DFT results

compound  space group  case  functional  remark  surface semi-local DFT ionization potential (IP) [eV]  surface electron affinity at the semilocal level [eV]  measured
Ba2WO2N2  P21/c  (010) face  DFT-r2SCAN  -  3.31  0.00  -
MgO  Fm-3m  (100) surface, against: CdTe  r²SCAN+rVV10  -  5.46  -0.31  surface ionisation energy = 6.7 eV (rock-salt, (100) face); MgO (Fm-3m): surface electron affinity = 1 eV
CdClF  R-3m  (0001) face  r²SCAN+rVV10  -  8.47  4.78  -
MgMnO3  R-3  (01-12) surface  r²SCAN+U+rVV10  -  6.58  3.95  -
LaGaSe2  Pmc21  (110) face  r²SCAN+rVV10  about 0.6 eV more on a face of like energy  3.47  2.90  -
Ba2W2N5  C2/m  (111) face  r²SCAN+rVV10  -  2.67  2.50  -
NaCl-type magnesium selenide  -  (100) face  DFT-r2SCAN  -  5.43  2.95  -